Simulation summary

Calculations on interstitial hydrogen (Hᵢ) in MgGeTeO₆ in #163 (in equilibrium with the phases into which the crystal would decompose) with r²SCAN with HSE06 band edges (remark: further charges may be stable) yield an E_form (EF at midgap) of 0.12 eV.
Calculations on a carbon atom occupying an oxygen lattice site (C_{O}) in CoBO₃ in #167 (in equilibrium with the phases into which the crystal would decompose) with r²SCAN with HSE06 band edges (remark: further charges may be stable) yield an E_form (EF at midgap) of 7.33 eV.
Calculations on interstitial H in BiIn2Se4 in P4/nnc (in the growth that favours it most) with r²SCAN+rVV10 with HSE06 band edges yield an E_form (EF at midgap) of 1.53 eV.
Calculations on a thulium atom occupying a calcium lattice site (Tm_{Ca}) in Ca₃SiO in #62 (site 4c at -0.0 0.25 0.04, in the growth that favours it most) with r²SCAN with HSE06 band edges (remark: further charges may be stable) yield an E_form (EF at midgap) of 0.19 eV.
Calculations on an antimony atom occupying a selenium lattice site (Sb_{Se}) in AlSiSe₃ in #162 (in the growth that favours it most) with r²SCAN+rVV10 with HSE06 band edges yield an E_form (EF at midgap) of 1.65 eV.
Calculations on O on Sb's site in wurtzite GaSb in P63mc (in the growth that favours it most) with r²SCAN+rVV10 with HSE06 band edges (remark: further charges may be stable) yield an E_form (EF at midgap) of 2.51 eV.
Calculations on a scandium vacancy (V_{Sc}) in YSc₃O₆ in #11 (site 2e at 0.45 0.25 0.33, in the growth that favours it most) with r²SCAN with HSE06 band edges (remark: further charges may be stable) yield an E_form (EF at midgap) of 1.76 eV.
Calculations on Ho on Cu's site in CuBS2 in I-42d (in the growth that favours it most) with r²SCAN with HSE06 band edges (remark: further charges may be stable) yield an E_form (EF at midgap) of 4.96 eV.
With r²SCAN+rVV10 with HSE06 band edges, we obtain for interstitial hydrogen (Hᵢ) in SbOF₃ in #2 (in equilibrium with the phases into which the crystal would decompose) an E_form (EF at midgap) of 0.06 eV.
With r²SCAN+rVV10 with HSE06 band edges, we obtain for a hydrogen vacancy (V_{H}) in CaBr₂·6H₂O in #150 (site 6g at 0.1 0.42 0.1, in the growth that favours it most) an E_form (EF at midgap) of 0.49 eV.
Calculations on Si on Ga's site in Ga2AlN3 in Imm2 (in the growth that favours it most) with r²SCAN with HSE06 band edges yield an E_form (EF at midgap) of -0.52 eV.
Calculations on a cobalt atom occupying a lithium lattice site (Co_{Li}) in rhombohedral LN in #161 (in the growth that favours it most) with r²SCAN with HSE06 band edges (remark: further charges may be stable) yield an E_form (EF at midgap) of -0.96 eV.
Calculations on a phosphorus vacancy (V_{P}) in SrP₃ in #12 (site 4i at 0.33 0 0.34, in the growth that favours it most) with r²SCAN with HSE06 band edges (remark: further charges may be stable) yield an E_form (EF at midgap) of 0.64 eV.
With r²SCAN with HSE06 band edges, we obtain for a sulfur vacancy (V_{S}) in CuAu-ordered copper indium disulfide (in the growth that favours it most) an E_form (EF at midgap) of 0.97 eV.
Calculations on a gallium interstitial (Gaᵢ) in Mg₂GaPN₄ in #31 (in the growth that favours it most) with r²SCAN with HSE06 band edges (remark: further charges may be stable) yield an E_form (EF at midgap) of 5.77 eV.
Calculations on a nitrogen atom occupying a sulfur lattice site (N_{S}) in Cu₂ZnSiSe₂S₂ in #5 (in the growth that favours it most) with r²SCAN with HSE06 band edges (remark: further charges may be stable) yield an E_form (EF at midgap) of 2.22 eV.
With r²SCAN with HSE06 band edges, we obtain for a cadmium-on-magnesium antisite defect (Cd_{Mg}) in MgCd₂S₃ in #44 (in the growth that favours it most) an E_form (EF at midgap) of 0.00 eV.
With r²SCAN with HSE06 band edges, we obtain for a silicon atom occupying an arsenic lattice site (Si_{As}) in IrSbAs in #14 (in the growth that favours it most) an E_form (EF at midgap) of 0.30 eV.
Calculations on a bismuth interstitial (Biᵢ) in chekhovichite (Bi₂Te₂O₅(TeO₃)₂) (in the growth that favours it most) with r²SCAN with HSE06 band edges (remark: further charges may be stable) yield an E_form (EF at midgap) of 3.60 eV.
With r²SCAN with HSE06 band edges, we obtain for a tin vacancy (V_{Sn}) in Cu₂HgSnSeS₃ in #8 (in the growth that favours it most) (remark: further charges may be stable) an E_form (EF at midgap) of 2.81 eV.
Calculations on N on S's site in Sr6SeS5 in C2/m (site 4h at 0 0.17 0.5, in the growth that favours it most) with r²SCAN+rVV10 with HSE06 band edges yield an E_form (EF at midgap) of 1.41 eV.
Calculations on a tellurium atom occupying an antimony lattice site (Te_{Sb}) in Sr₂MgSb₂ in #36 (site 4a at 0 0.44 0.79, in the growth that favours it most) with r²SCAN+rVV10 with HSE06 band edges yield an E_form (EF at midgap) of 0.37 eV.
With r²SCAN with HSE06 band edges, we obtain for interstitial hydrogen (Hᵢ) in cubic dysprosium(III) oxide (in the growth that favours it most) an E_form (EF at midgap) of 0.82 eV.
Calculations on a sulfur interstitial (Sᵢ) in platinum(IV) sulfide in #166 (in the growth that favours it most) with r²SCAN+rVV10 with HSE06 band edges (remark: further charges may be stable) yield an E_form (EF at midgap) of 0.71 eV.
With r²SCAN+rVV10 with HSE06 band edges, we obtain for a phosphorus atom occupying a sulfur lattice site (P_{S}) in 2H-molybdenum(IV) sulfide in #194 (in the growth that favours it most) (remark: The perfect crystal gains by a distortion that a defect or a carrier set off in another calculation, so it is probably unstable at 0 K, and these numbers are for the undistorted form) an E_form (EF at midgap) of 0.68 eV.
With r²SCAN+rVV10 with HSE06 band edges, we obtain for a selenium vacancy (V_{Se}) in Ag₂SnTe₂Se in #36 (in the growth that favours it most) an E_form (EF at midgap) of 1.61 eV.
With r²SCAN with HSE06 band edges, we obtain for a tellurium interstitial (Teᵢ) in Ta₂O₃(TeO₃)₂ in #14 (in the growth that favours it most) (remark: further charges may be stable) an E_form (EF at midgap) of 1.80 eV.
Calculations on Te on Se's site in Cd2TeSe in P-4m2 (in the growth that favours it most) with r²SCAN+rVV10 with HSE06 band edges yield an E_form (EF at midgap) of -0.01 eV.
Calculations on a tellurium atom occupying a bismuth lattice site (Te_{Bi}) in trigonal trimagnesium dibismuthide (in the growth that favours it most) with r²SCAN+rVV10 with HSE06 band edges yield an E_form (EF at midgap) of 0.22 eV.
Calculations on an oxygen vacancy (V_{O}) in Bi₂WO₄(TeO₃)₂ in #15 (site 8f at 0.0 0.1 0.9, in the growth that favours it most) with r²SCAN+rVV10 with HSE06 band edges yield an E_form (EF at midgap) of 1.27 eV.
With r²SCAN+rVV10 with HSE06 band edges, we obtain for a magnesium-on-copper antisite defect (Mg_{Cu}) in Cu₂MgSiTe₄ in #121 (in the growth that favours it most) (remark: further charges may be stable) an E_form (EF at midgap) of 0.85 eV.
Calculations on a cobalt atom occupying an yttrium lattice site (Co_{Y}) in yttrium(III) carbonate in #199 (in the growth that favours it most) with r²SCAN with HSE06 band edges (remark: further charges may be stable) yield an E_form (EF at midgap) of 0.46 eV.